Simulation summary

YZnSbO [P4/nmm] by r²SCAN -> Pugh ratio (K/G) 2.42, speed of sound (longitudinal) 4.29 km/s, sound velocity vT (shear mode) 2.21 km/s, average sound velocity 2.48 km/s, characteristic Debye temperature Θ 274 K, amorphous limit of the lattice thermal conductivity 0.67 W m⁻¹ K⁻¹
LaNiAgAl5 [Imm2] by r²SCAN (remark: metallic, and in good metals electrons carry most of the heat) -> Pugh ratio (K/G) 1.65, speed of sound (longitudinal) 5.87 km/s, sound velocity vT (shear mode) 3.40 km/s, average sound velocity 3.77 km/s, characteristic Debye temperature Θ 427 K, amorphous limit of the lattice thermal conductivity 1.0 W m⁻¹ K⁻¹
calcium scandium oxide CaSc2O4 [Cmcm] by r²SCAN -> Pugh ratio (K/G) 1.80, speed of sound (longitudinal) 8.51 km/s, sound velocity vT (shear mode) 4.81 km/s, average sound velocity 5.35 km/s, characteristic Debye temperature Θ 699 K, amorphous limit of the lattice thermal conductivity 1.9 W m⁻¹ K⁻¹
C2H4N4S [P2_1/c] by r²SCAN+rVV10 -> Pugh ratio (K/G) 2.44, speed of sound (longitudinal) 4.00 km/s, sound velocity vT (shear mode) 2.06 km/s, average sound velocity 2.31 km/s, characteristic Debye temperature Θ 321 K, amorphous limit of the lattice thermal conductivity 0.99 W m⁻¹ K⁻¹
C6H6S6 [P2_1/c] by r²SCAN+rVV10 -> Pugh ratio (K/G) 2.09, speed of sound (longitudinal) 3.48 km/s, sound velocity vT (shear mode) 1.88 km/s, average sound velocity 2.10 km/s, characteristic Debye temperature Θ 264 K, amorphous limit of the lattice thermal conductivity 0.72 W m⁻¹ K⁻¹
CaMg8Ga4 intermetallic [I4/mmm] by r²SCAN (remark: metallic, and in good metals electrons carry most of the heat) -> Pugh ratio (K/G) 1.79, speed of sound (longitudinal) 5.12 km/s, sound velocity vT (shear mode) 2.90 km/s, average sound velocity 3.22 km/s, characteristic Debye temperature Θ 348 K, amorphous limit of the lattice thermal conductivity 0.80 W m⁻¹ K⁻¹
La2Ir5Zn5 intermetallic [Pmmm] by r²SCAN (remark: metallic, and in good metals electrons carry most of the heat) -> Pugh ratio (K/G) 2.29, speed of sound (longitudinal) 4.45 km/s, sound velocity vT (shear mode) 2.34 km/s, average sound velocity 2.62 km/s, characteristic Debye temperature Θ 301 K, amorphous limit of the lattice thermal conductivity 0.76 W m⁻¹ K⁻¹
Sb2(SO4)3 [P2_1/c] by r²SCAN -> Pugh ratio (K/G) 1.33, speed of sound (longitudinal) 3.70 km/s, sound velocity vT (shear mode) 2.27 km/s, average sound velocity 2.51 km/s, characteristic Debye temperature Θ 314 K, amorphous limit of the lattice thermal conductivity 0.81 W m⁻¹ K⁻¹
thallium titanium fluoride Tl2TiF6 [P-3m1] by r²SCAN -> Pugh ratio (K/G) 3.07, speed of sound (longitudinal) 2.76 km/s, sound velocity vT (shear mode) 1.31 km/s, average sound velocity 1.48 km/s, characteristic Debye temperature Θ 174 K, amorphous limit of the lattice thermal conductivity 0.47 W m⁻¹ K⁻¹
lanthanum gold nitride La5Au2N2 [Ima2] by r²SCAN+rVV10 (remark: metallic, and in good metals electrons carry most of the heat) -> Pugh ratio (K/G) 3.45, speed of sound (longitudinal) 3.56 km/s, sound velocity vT (shear mode) 1.63 km/s, average sound velocity 1.83 km/s, characteristic Debye temperature Θ 183 K, amorphous limit of the lattice thermal conductivity 0.43 W m⁻¹ K⁻¹
Sr2Zn3(PO4)2(TeO3)2 [P2_1/c] by r²SCAN -> Pugh ratio (K/G) 2.03, speed of sound (longitudinal) 4.94 km/s, sound velocity vT (shear mode) 2.69 km/s, average sound velocity 3.00 km/s, characteristic Debye temperature Θ 374 K, amorphous limit of the lattice thermal conductivity 1.0 W m⁻¹ K⁻¹
CaCuAuGa2 intermetallic [I-4m2] by r²SCAN (remark: metallic, and in good metals electrons carry most of the heat) -> Pugh ratio (K/G) 3.95, speed of sound (longitudinal) 3.69 km/s, sound velocity vT (shear mode) 1.61 km/s, average sound velocity 1.81 km/s, characteristic Debye temperature Θ 203 K, amorphous limit of the lattice thermal conductivity 0.54 W m⁻¹ K⁻¹
C20H24F6N6O2Si [P-1] by r²SCAN+rVV10 -> Pugh ratio (K/G) 2.84, speed of sound (longitudinal) 3.99 km/s, sound velocity vT (shear mode) 1.95 km/s, average sound velocity 2.19 km/s, characteristic Debye temperature Θ 318 K, amorphous limit of the lattice thermal conductivity 1.0 W m⁻¹ K⁻¹
strontium calcium bismuth nitride SrCa2BiN [P4/mmm] by r²SCAN+rVV10 -> Pugh ratio (K/G) 1.17, speed of sound (longitudinal) 4.81 km/s, sound velocity vT (shear mode) 3.03 km/s, average sound velocity 3.34 km/s, characteristic Debye temperature Θ 341 K, amorphous limit of the lattice thermal conductivity 0.71 W m⁻¹ K⁻¹
Ba2Ag4GaSn3 intermetallic [P-4m2] by r²SCAN (remark: metallic, and in good metals electrons carry most of the heat) -> Pugh ratio (K/G) 2.61, speed of sound (longitudinal) 3.38 km/s, sound velocity vT (shear mode) 1.70 km/s, average sound velocity 1.91 km/s, characteristic Debye temperature Θ 192 K, amorphous limit of the lattice thermal conductivity 0.43 W m⁻¹ K⁻¹
BaAu4In intermetallic [C2/m] by r²SCAN (remark: metallic, and in good metals electrons carry most of the heat) -> Pugh ratio (K/G) 5.75, speed of sound (longitudinal) 2.75 km/s, sound velocity vT (shear mode) 1.03 km/s, average sound velocity 1.17 km/s, characteristic Debye temperature Θ 121 K, amorphous limit of the lattice thermal conductivity 0.32 W m⁻¹ K⁻¹